## Ca₂CN₂H₂ [P3̄m1]
DFT (PBEsol) results
average electron effective mass: 0.83 mₑ

## K4La3YS8 [R-3m]
r²SCAN+rVV10 results
average electron effective mass: 0.74 mₑ

## C2N2H5Cl [Cmc21], sheet, 1 layer
rVV10 results
average electron effective mass: 4.80 mₑ

## Zr₄PdPtNi₂Si₄ [Pm]
DFT (r2SCAN) results
average electron effective mass: 0.91 mₑ

## Zn₄Se₃SF₄ [P1]
DFT (r2SCAN) results
average electron effective mass: 0.52 mₑ

## C₂₂H₁₄N₂ [P2₁/c]
HSE06+D3 results
average electron effective mass: 1.49 mₑ

## Au₂Al₂Se₃S [P1]
PBEsol+D3 results
average electron effective mass: 0.20 mₑ

## cesium sodium zinc sulfide CsNaZnS₂ [C2/c], under uniaxial strain of +3% in the [100] direction, other dimensions fixed
hybrid DFT (HSE06) results
average electron effective mass: 0.27 mₑ

## Al₄As₂PSb [I4̄]
DFT (PBEsol) results
remark: doubtful
average electron effective mass: 0.28 mₑ

## sodium chromium bromide NaCrBr₄ [C2/m]
r²SCAN+U+rVV10 results
average electron effective mass: 2.00 mₑ

## Ca3BiBr3 [Pm-3m]
r²SCAN+rVV10 results
average electron effective mass: 0.53 mₑ

## BaCaFeSe3 [Cmcm]
r²SCAN+rVV10 results
average electron effective mass: 6.70 mₑ

## hafnium zirconium titanium selenide HfZrTiSe₆ [P312]
r²SCAN+rVV10 results
average electron effective mass: 0.54 mₑ

## Rb2SrCaP2 [P-4m2]
hybrid DFT (HSE06) results
average electron effective mass: 0.27 mₑ

## AcCuTeO6 [P312]
BEEF-vdW results
average electron effective mass: 1.32 mₑ

## Mg₃CdZnSeTe₄ [Cm]
DFT (r2SCAN) results
average electron effective mass: 0.19 mₑ